HSE06 hybrid DFT gives tetragonal Pb5Cu2Se6 (lead copper selenide) [P4mm] a magnetic moment of 0.00 μB/formula unit. r2SCAN meta-GGA gives TlAs [R-3m] a total spin moment of 0.00 μB/formula unit. r2SCAN meta-GGA gives PdSi3 [I-4m2] a total magnetic moment per formula unit of 0.00 μB. r2SCAN meta-GGA predicts that monoclinic Cs3RbTlAl3S8 [C2] has a net moment of 0.00 μB/formula unit. r2SCAN meta-GGA gives VCoP2 [P-3m1] a total spin moment of 0.00 μB per formula unit. r2SCAN meta-GGA predicts that orthorhombic Cr2AlB2 (chromium aluminum boride) [Cmmm] has a magnetic moment of 0.00 μB per formula unit. r2SCAN+rVV10 predicts that BiVSiO6 [P1] has a magnetic moment per formula unit of 0.00 μB. r2SCAN meta-GGA gives monoclinic BaScO2(OH) [Pm] a net magnetic moment of 0.00 μB/formula unit. GGA-PBE predicts that tetragonal Ta-Os-Rh-Ir compound Ta9Os5Rh2Ir4 [I-4] has a total spin moment of 0.00 μB/formula unit. r2SCAN meta-GGA gives hexagonal Y-Pd-Au compound Y3Pd2Au3 [P-62m] a net magnetic moment per formula unit of 0.00 μB. r2SCAN meta-GGA predicts that Na2PbS2 [Pbcn] has a magnetic moment of 0.00 μB/formula unit. r2SCAN meta-GGA predicts that tetragonal Mg-Pd-Hg-Bi compound Mg2Pd4HgBi [P4/mmm] has a net moment of 0.00 μB/formula unit. GGA-PBE predicts that BeMnO3 [R-3c] has a net magnetic moment of 0.00 μB per formula unit. r2SCAN+rVV10 predicts that triclinic NbBrCl4 [P-1] has a total magnetic moment of 0.00 μB/formula unit. r2SCAN meta-GGA predicts that GeSi2O6 [C2/c] has a net magnetic moment of 0.00 μB/formula unit. r2SCAN meta-GGA gives LuNbO3 [P1] a total magnetic moment per formula unit of 0.00 μB. r2SCAN meta-GGA gives rhombohedral NaRuO2 (sodium ruthenium oxide) [R-3m] a total magnetic moment per formula unit of 1.0 μB. r2SCAN meta-GGA predicts that tetragonal Li-Pd-Cd compound Li4PdCd3 [I4/mmm] has a magnetic moment of 0.00 μB per formula unit. AM05 predicts that orthorhombic Mg4MnSe2Te3 [Imm2] (remark: not the ground state) has a total magnetic moment per formula unit of 5.0 μB. GGA-PBEsol gives hexagonal YCo4B (yttrium cobalt boride) [P6/mmm] a net moment of 3.56 μB/formula unit. r2SCAN+rVV10 predicts that monoclinic Hg(NO3)2 [P2_1/c] has a magnetic moment per formula unit of 0.00 μB. r2SCAN meta-GGA predicts that tetragonal La4AuSbO4 [P4/mmm] has a net magnetic moment of 0.00 μB per formula unit. r2SCAN meta-GGA predicts that tetragonal Os-Au-Al compound Os2AuAl3 [P4/mmm] has a magnetic moment of 0.00 μB per formula unit. PBEsol+SOC gives rhombohedral Sc-Mn-Ir compound Sc2Mn3Ir [R-3m] (remark: doubtful; another spin order may be lower) a total spin moment of 1.10 μB per formula unit. r2SCAN+U predicts that rhombohedral RhVF6 (rhodium vanadium fluoride) [R-3] has a net magnetic moment of 0.00 μB per formula unit. PBE+D3(BJ) predicts that TaReS2Se2 [P-6m2] has a total magnetic moment of 0.32 μB/formula unit. r2SCAN+rVV10 gives triclinic C7H9CuNO7P2 [P-1] a magnetic moment of 0.00 μB/formula unit. r2SCAN meta-GGA gives tetragonal CuFe2InSe4 (copper iron indium selenide) [I-42m] a total spin moment of 0.00 μB per formula unit. r2SCAN+rVV10 predicts that Na2TeI6 [R-3] has a total spin moment per formula unit of 0.00 μB. rMS-RPBEl gives orthorhombic Sr2MnO3 (strontium manganese oxide) [Immm] a net moment of 3.38 μB per formula unit. r2SCAN+rVV10 predicts that monoclinic SbAsSe4 [Cm] has a net moment per formula unit of 0.00 μB. r2SCAN meta-GGA gives triclinic Fe4GeAs3Te4 [P1] a total magnetic moment of 1.00 μB per formula unit.